{"formula": "Al2 La3 Mo1 O9", "sg": "P-3m1", "xc": "r2SCAN+U", "net magnetic moment [μB/atom]": 0.00}
{"formula": "Cr2 F7 K1", "sg": "Cmmm", "case": "using the KTi2F7 cell parameters", "xc": "r2SCAN+rVV10", "net magnetic moment [μB/atom]": 0.60}
{"formula": "RbPb2PuBr8", "sg": "P2/m", "xc": "r2SCAN+U", "net magnetic moment [μB/atom]": 0.42}
{"formula": "Al2 F15 Sb3", "sg": "R3", "xc": "DFT-r2SCAN", "net magnetic moment [μB/atom]": 0.00}
{"formula": "CaLaNi", "sg": "Cmcm", "xc": "DFT-r2SCAN", "net magnetic moment [μB/atom]": 0.00}
{"formula": "Sr5Pb3F", "sg": "I4/mcm", "xc": "DFT-r2SCAN", "net magnetic moment [μB/atom]": 0.10}
{"formula": "Fe6 Ga1 Sc12", "sg": "Im-3", "xc": "DFT-r2SCAN", "net magnetic moment [μB/atom]": 0.44}
{"formula": "zincblende BSb", "xc": "HSE06+D3", "net magnetic moment [μB/atom]": 0.00}
{"formula": "Sc3 Se2 Si1", "sg": "C2/c", "xc": "DFT-r2SCAN", "net magnetic moment [μB/atom]": 0.00}
{"formula": "K4Ru2H7P4O18", "sg": "P21/c", "xc": "DFT-r2SCAN", "net magnetic moment [μB/atom]": 0.09}
{"formula": "BaHgCdSb2", "sg": "Pnma", "xc": "HSE06+D3", "net magnetic moment [μB/atom]": 0.00}
{"formula": "Co1 Cu1 N1 Ni2", "sg": "P4/mmm", "xc": "DFT-r2SCAN", "net magnetic moment [μB/atom]": 0.47}
{"formula": "Cr1 Cu1 O6 Pt1", "sg": "C2/c", "xc": "r2SCAN+U", "net magnetic moment [μB/atom]": 0.11}
{"formula": "Mg1 Te3 Zn2", "sg": "Imm2", "xc": "r2SCAN+rVV10", "net magnetic moment [μB/atom]": 0.00}
{"formula": "Cl6 Cs1 Eu2", "sg": "P-31m", "xc": "r2SCAN+rVV10", "net magnetic moment [μB/atom]": 1.44}
{"formula": "Cu3 Ho2 Rb1 S5", "sg": "Cmcm", "xc": "r2SCAN+rVV10", "remark": "4f moments left out", "net magnetic moment [μB/atom]": 0.00}
{"formula": "Ag1 Cu1 F6", "sg": "R-3", "case": "(11-20) face, 5.2 Å thick film", "xc": "DFT-PBEsol", "net magnetic moment [μB/atom]": 0.00}
{"formula": "Br1 Mo1 O4 Pr1", "sg": "C2/m", "xc": "DFT-HSE06", "remark": "4f moments left out", "net magnetic moment [μB/atom]": 0.00}
{"formula": "Ce1 Li1 Sb2", "sg": "P4/nmm", "xc": "r2SCAN+rVV10", "net magnetic moment [μB/atom]": 0.20}
{"formula": "As4 Ga1 Ge1 In1 Zn1", "sg": "Pc", "xc": "DFT-HSE06", "net magnetic moment [μB/atom]": 0.00}
{"formula": "η-carbide W6Fe6C", "xc": "DFT-r2SCAN", "net magnetic moment [μB/atom]": 1.08}
{"formula": "Rb3 Sb1 Te4", "sg": "Pnma", "xc": "r2SCAN+rVV10", "net magnetic moment [μB/atom]": 0.00}
{"formula": "Al1 La2 N5 W1", "sg": "P212121", "xc": "DFT-r2SCAN", "net magnetic moment [μB/atom]": 0.00}
{"formula": "Lu5 O12 Tc2", "sg": "C2/m", "xc": "DFT-r2SCAN", "net magnetic moment [μB/atom]": 0.05}
{"formula": "Ce1 Cl1 H1 I1", "sg": "P63mc", "xc": "r2SCAN+rVV10", "net magnetic moment [μB/atom]": 0.25}
{"formula": "Li10 N9 Zn8", "sg": "P31m", "xc": "DFT-r2SCAN", "net magnetic moment [μB/atom]": 0.00}
{"formula": "Mg1 Ru5 Sc6", "sg": "Immm", "xc": "DFT-r2SCAN", "net magnetic moment [μB/atom]": 0.00}
{"formula": "Bi4Ta2O11", "sg": "P-1", "xc": "DFT-r2SCAN", "net magnetic moment [μB/atom]": 0.00}
{"formula": "NbNiSi2", "sg": "P4/nmm", "case": "(100) surface, 5.3 Å film", "xc": "DFT-HSE06", "net magnetic moment [μB/atom]": 0.20}
{"formula": "Y8PtSb3Te4", "sg": "R-3m", "xc": "r2SCAN+rVV10", "net magnetic moment [μB/atom]": 0.11}
{"formula": "Mn1 O4 Ta1", "sg": "C2/m", "xc": "r2SCAN+U", "net magnetic moment [μB/atom]": 0.00}
{"formula": "B1 Bi6 Ti10", "sg": "P-31m", "xc": "DFT-r2SCAN", "net magnetic moment [μB/atom]": 0.11}